Q: What does r²SCAN give for Mo5Mn6Si8 in Pnma, #62?
A: The ρ is 6.94 g/cc, the energy relative to the most stable decomposition products is 6 meV atom⁻¹, the E_coh is 4.87 eV/atom and the N(E_F) is 0.57 per eV per atom.

Task: estimate the r2SCAN+U result for NbV2O6 in Amm2, #38.
Answer: ρ 5.01 g/cc and energy relative to the most stable decomposition products 4 meV atom⁻¹

Task: estimate the r²SCAN result for Cr3SnS3 in Cm, #8.
Answer: ρ 4.78 g/cc, energy relative to the most stable decomposition products 141 meV atom⁻¹, E_coh 3.84 eV/atom and N(E_F) 0.39 per eV per atom

Q: What does r2SCAN+rVV10 give for amorphous Zn28.8Ga16.9O54.2 (remark: a learned potential made the glass)?
A: The mass density is 5.29 g/cc.

Task: estimate the r2SCAN+rVV10 result for amorphous germanium-antimony-selenium (28 at.% Ge, 10 at.% Sb and 62 at.% Se) (remark: a learned potential made the glass).
Answer: mass density 4.479 g/cc, Young's modulus of elasticity 17.075 GPa, mean coordination number 2.650, mean bond distance 2.449 Å and formation energy E_f -0.191 eV/atom

Task: estimate the r2SCAN+rVV10 result for La2ZnRhSe6 in P-1, #2 (no spin).
Answer: ρ 6.72 g/cc and E_coh 4.65 eV/atom

Q: What does r²SCAN give for AgP2 in P21/c, #14?
A: The ρ is 4.96 g/cc, the energy relative to the most stable decomposition products is 0 meV atom⁻¹ and the E_coh is 3.26 eV/atom.
In the lab, it shows a density of 5.01 g/cm³.

Task: estimate the r2SCAN+rVV10 result for Ga2OCl4 in P-1, #2.
Answer: ρ 3.01 g/cc, energy relative to the most stable decomposition products 29 meV atom⁻¹ and E_coh 3.55 eV/atom

Task: estimate the r2SCAN+rVV10 result for beta-InSe in P63/mmc, #194.
Answer: ρ 5.44 g/cc, energy relative to the most stable decomposition products -41 meV atom⁻¹ and E_coh 3.33 eV/atom
In experiments on InSe (P63/mmc), the density is 5.55 g/cm³ (hexagonal).

Q: What does r2SCAN+rVV10 give for ThZrSe2S2 in P2/m, #10?
A: The ρ is 5.38 g/cc, the energy relative to the most stable decomposition products is 148 meV atom⁻¹ and the E_coh is 5.77 eV/atom.

Q: What does r2SCAN+U give for delafossite CuFeO2 in R-3m, #166?
A: The ρ is 5.50 g/cc and the energy relative to the most stable decomposition products is 12 meV atom⁻¹.
In experiments on it, the density is 5.52 g/cm³ (delafossite, calculated from cell of artificial material, X-ray density).

Q: What does r2SCAN+rVV10 give for MgZrTe3 in C2/m?
A: The ρ is 5.15 g/cc, the energy relative to the most stable decomposition products is 180 meV atom⁻¹, the E_coh is 3.93 eV/atom and the N(E_F) is 0.07 per eV per atom.

Task: estimate the r²SCAN result for Li5Fe3Zr2Ti2O15 in C2/c.
Answer: ρ 4.23 g/cc, energy relative to the most stable decomposition products 93 meV atom⁻¹ and E_coh 5.77 eV/atom

Q: What does GGA-PBEsol give for AgIn3 in Pm-3m, #221?
A: The ρ is 8.30 g/cc, the energy relative to the most stable decomposition products is 95 meV atom⁻¹ and the N(E_F) is 0.46 per eV per atom.

Q: What does GGA-PBEsol give for CaGaAlSi in P-3m1, #164?
A: The ρ is 3.22 g/cc, the energy relative to the most stable decomposition products is 26 meV atom⁻¹ and the N(E_F) is 0.26 per eV per atom.

Q: What does r²SCAN give for ordered Cd0.8Zn0.2Te in R3m, #160?
A: The ρ is 5.66 g/cc, the energy relative to the most stable decomposition products is 14 meV atom⁻¹ and the E_coh is 2.26 eV/atom.

Task: estimate the r2SCAN+rVV10 result for amorphous Sn22.3W5.5Ga4.5O67.7 (remark: a learned potential made the glass).
Answer: mass density 6.468 g/cc, Young's modulus of elasticity 111.768 GPa, average coordination number of the cations 5.613, mean bond distance 2.012 Å and formation energy E_f -1.857 eV/atom

Q: What does r²SCAN give for Ga2Al3P3As2 in Imm2, #44?
A: The ρ is 3.603 g/cc, the average nearest-neighbor distance ⟨d_NN⟩ is 2.383 Å, the unit-cell parameter a is 3.925 Å, the lattice constant b is 19.62 Å, the lattice constant c is 5.546 Å and the mean distance d_avg of the 4 nearest atoms from the As site is 2.442 Å.

Q: What does r2SCAN+rVV10 give for amorphous Ta27.3Zr1.4O71.2 (remark: a learned potential made the glass)?
A: The mass density is 7.464 g/cc, the Young's modulus of elasticity is 100.227 GPa, the average coordination number of the cations is 5.692, the mean bond distance is 1.964 Å and the formation energy E_f is -3.052 eV/atom.

Task: estimate the r²SCAN result for Ti3Mn5Al in Ama2.
Answer: ρ 5.59 g/cc, E_coh 3.93 eV/atom and N(E_F) 0.68 per eV per atom

Q: What does r²SCAN give for Co7Ge2 in C2/m, #12?
A: The ρ is 9.00 g/cc, the energy relative to the most stable decomposition products is 80 meV atom⁻¹, the E_coh is 4.50 eV/atom and the N(E_F) is 0.72 per eV per atom.

Q: What does r2SCAN+rVV10 give for amorphous Si19.9Hf10.1Pb4.9O65 (remark: a learned potential made the glass)?
A: The mass density is 5.061 g/cc, the Young's modulus of elasticity is 74.208 GPa, the average coordination number of the cations is 4.768, the mean bond distance is 1.946 Å and the formation energy E_f is -3.023 eV/atom.

Q: What does r²SCAN give for Hf3TaMo4C8 in P63/mmc?
A: The ρ is 11.23 g/cc, the energy relative to the most stable decomposition products is 74 meV atom⁻¹, the E_coh is 7.42 eV/atom and the N(E_F) is 0.21 per eV per atom.

Task: estimate the r²SCAN result for AuScO2 in R-3m.
Answer: ρ 8.24 g/cc and E_coh 5.71 eV/atom

Q: What does r²SCAN give for Zr2Fe3Co in R-3m, #166?
A: The ρ is 7.66 g/cc, the energy relative to the most stable decomposition products is 24 meV atom⁻¹, the E_coh is 5.22 eV/atom and the N(E_F) is 0.70 per eV per atom.

Q: What does r2SCAN+rVV10 give for amorphous Sb20Te62Se18 (remark: a learned potential made the glass)?
A: The mass density is 5.638 g/cc, the Young's modulus of elasticity is 19.732 GPa, the mean coordination number is 2.477, the mean bond distance is 2.804 Å and the formation energy E_f is 0.017 eV/atom.

Task: estimate the GGA-PBEsol result for TcIrSi3 in Pbcn, #60.
Answer: ρ 8.90 g/cc and energy relative to the most stable decomposition products -2 meV atom⁻¹

Q: What does r²SCAN give for MnCo2ZnC in P4/mmm, #123?
A: The ρ is 7.52 g/cc.

Q: What does r2SCAN+U give for orthorhombic KMnF3 in Pnma, #62?
A: The ρ is 3.44 g/cc.
As measured, KMnF3 (perovskite, Pm-3m) has a density of 3.42 g/cm³.

Q: What does r2SCAN+rVV10 give for amorphous Si22.2Ca16.7O61.1 (remark: a learned potential made the glass)?
A: The mass density is 2.69 g/cc.

Task: estimate the r²SCAN result for La5AlGe2 in I4/mcm.
Answer: ρ 5.99 g/cc

Q: What does r2SCAN+rVV10 give for amorphous In56Ge23Si21 oxide (remark: a learned potential made the glass)?
A: The mass density is 5.407 g/cc, the Young's modulus of elasticity is 93.390 GPa, the average coordination number of the cations is 5.023, the mean bond distance is 1.993 Å and the formation energy E_f is -2.040 eV/atom.